Computed values

compound; symmetry; theory; convex hull distance ΔE_hull [meV/atom]; atomization energy per atom [eV per atom]; total density of states (TDOS) at E_F [per eV per atom]; band-structure Sommerfeld coefficient γ_band [mJ/(mol K²)]; ρ [g/cm3]
ScMg6Zr; P4/mmm, tetragonal; r²SCAN; 10; 2.52; 0.26; 4.80; 2.60
Ba2RuCuGa6; R-3m, rhombohedral; r²SCAN; 83; 3.53; 0.45; 10.5; 6.48